Calculated properties

At the r2SCAN+SOC level, electrons in V2O5 (space group Fdd2) shows a Seebeck coefficient at 600 K (doping 1e+18 per cm³) of -762 μV/K, a Seebeck coefficient at 600 K (doping 1e+19 per cm³) of -563 μV/K, a Seebeck coefficient at 600 K (doping 1e+20 per cm³) of -365 μV/K and a Seebeck coefficient at 600 K (doping 1e+21 per cm³) of -170 μV/K.
At the DFT-r2SCAN level, the (11-20) surface of ScCu4P2 (space group R-3m) (3.9 Å film) shows a work function of 4.46 eV.
According to DFT-r2SCAN, HfZr (space group C2/m) has a states at Fermi level with spin-orbit coupling of 0.72 per eV per atom and a cohesive energy with spin-orbit coupling of 5.79 eV/atom.
At the MACE-MPA-0 (machine-learned potential) level, Mn3FePt2 (space group P4/mmm) shows a lowest optical phonon at the zone centre (negative if imaginary) of 73.04 cm⁻¹.
At the r2SCAN+rVV10 with HSE06 band edges level, a cubic CoAl(110) contact to tetragonal SmSF(001) (remark: this method failed a lab check: a barrier's change between two metals on one substrate; 4f levels left out) shows an electron barrier of 0.0293 eV and a hole barrier of 2.01 eV.
At the DFT-HSE06 level, the cobalt interstitial in a-AlN (remark: this method missed its lab check in oxides; a learned potential made the glass) shows a standard deviation over sites of the vertical level above valence band (charge +3 to +2) of 0.31 eV, a standard deviation over sites of the vertical level above valence band (charge +2 to +1) of 0.50 eV, a standard deviation over sites of the vertical level above valence band (charge +1 to +2) of 0.33 eV and a standard deviation over sites of the vertical level above valence band (charge 0 to +1) of 0.39 eV.
According to DFT-r2SCAN, Ni6ScO8 (space group Fm-3m) has a largest atomic moment of 0.16 μB, a magnetisation of 0.07 T, a size of the spin polarisation at Fermi level of 100 % and a lead of parallel spins over the best other order of 6.2 meV per magnetic atom.
According to r2SCAN+U and HSE06, MnH2CPO6 (space group C2/m, No. 12) has a static permittivity of 6.1.
According to DFT-r2SCAN, LiVPt6 (space group P4/mmm) has a field gradient Vzz (Li) of 0.03 ×10²¹ V/m² and a field gradient's asymmetry (V) of 0.00.
According to rVV10, C6H16O14 (space group P-1, No. 2) (biaxial ε∥ = -0.5%, (001) plane) has a mean electron mass of 0.67 electron masses.
At the DFT-r2SCAN level, CuAg3Au2 (space group P-1, No. 2) shows a calculated band gap of 0.00 eV.
At the DFT-r2SCAN level, Cu3TaSe2S2 (space group Cmm2, No. 35) shows a hole Frohlich coupling of 0.116, a hole polaron binding of 4.6 meV, a hole polaron mass of 0.77 m_e and a mean longitudinal polar phonon of 39 meV.
At the DFT-r2SCAN level, Sr5Ca6 (space group Immm, No. 71) shows a magnetisation of 0.003 T and a spin polarisation at Fermi level of -11 %.
According to DFT-HSE06, MnPdTeO6 (space group P-31c, No. 163) has a calculated band gap of 2.45 eV.
At the DFT-r2SCAN level, double half-Heusler Ti2Ni2InSb (300 K) shows a lattice thermal conductivity (a) of 15 W/(m K), a lattice thermal conductivity (b) of 15 W/(m K) and a lattice thermal conductivity (c) of 13 W/(m K).
At the SOGGA level, Cu3Au-type HfIr3 shows a lowest optical phonon at the zone centre (negative if imaginary) of 139.9 cm⁻¹.